DFT results

[r2SCAN+U] BaFe4Ti2O11 (C2/c): O 2p electron count per atom (filled states) = 5.1, centroid of the occupied O 2p PDOS (E_VBM = 0) = -2.91 eV
[r²SCAN] ScAg₂Si₂ (No. 139): Sc 3d electron count per atom (filled states) = 1.9, band center ε_3d − EF of occupied Sc states = -2.16 eV, Ag 4d electron count per atom (filled states) = 9.7, band center ε_4d − EF of occupied Ag states = -6.02 eV, Si 3p electron count per atom (filled states) = 3.4, band center ε_3p − EF of occupied Si states = -3.89 eV
[r²SCAN] TiPTe (No. 71): Ti 3d electron count per atom (filled states) = 2.9, band center ε_3d − EF of occupied Ti states = -2.28 eV, P 3p electron count per atom (filled states) = 3.6, band center ε_3p − EF of occupied P states = -3.66 eV, Te 5s electron count per atom (filled states) = 1.8, band center ε_5s − EF of occupied Te states = -11.49 eV
[r²SCAN] Mg₂Au₄Sn (No. 12): Au 5d electron count per atom (filled states) = 9.8, band center ε_5d − EF of occupied Au states = -4.99 eV, Sn 5s electron count per atom (filled states) = 1.7, band center ε_5s − EF of occupied Sn states = -7.63 eV, Sn 5p electron count per atom (filled states) = 3.3, band center ε_5p − EF of occupied Sn states = -3.98 eV
[r2SCAN+rVV10] Sr₂IrCu (No. 160): Ir 5d electron count per atom (filled states) = 8.7, band center ε_5d − EF of occupied Ir states = -1.91 eV, Cu 3d electron count per atom (filled states) = 9.7, band center ε_3d − EF of occupied Cu states = -3.05 eV
[r²SCAN] La₂TiS₅ (No. 62): La 5d electron count per atom (filled states) = 1.8, La 4f electron count per atom (filled states) = 0.2, centroid of the occupied La 4f PDOS (E_VBM = 0) = -2.05 eV, Ti 3d electron count per atom (filled states) = 2.5, centroid of the occupied Ti 3d PDOS (E_VBM = 0) = -2.69 eV, S 3p electron count per atom (filled states) = 4.6
[r2SCAN+U] Li3Ni2RuO6 (C2/m): Ni 3d electron count per atom (filled states) = 8.2, centroid of the occupied Ni 3d PDOS (E_VBM = 0) = -2.76 eV, Ru 4d electron count per atom (filled states) = 5.6, centroid of the occupied Ru 4d PDOS (E_VBM = 0) = -4.29 eV, O 2p electron count per atom (filled states) = 5.1, centroid of the occupied O 2p PDOS (E_VBM = 0) = -3.18 eV
[r²SCAN] Sr₂MgZn₂Sn₂(PO₄)₄ (No. 1): Zn 3d electron count per atom (filled states) = 10, centroid of the occupied Zn 3d PDOS (E_VBM = 0) = -5.88 eV, Sn 5s electron count per atom (filled states) = 1.7, centroid of the occupied Sn 5s PDOS (E_VBM = 0) = -4.76 eV, Sn 5p electron count per atom (filled states) = 1.2, centroid of the occupied Sn 5p PDOS (E_VBM = 0) = -4.17 eV